formula	theory	work function [eV]	ordering energy [meV]	film's stress [N/m]	work of separation [J/m²]
molybdenum (100) surface with successive layers of CaO, MnO and MgO at a compressive strain of 2%	r2SCAN	2.40	66.8	-7.59	1.83
Au(100)|NiO|MgO at −1% strain	r2SCAN	3.04	120	2.19	0.763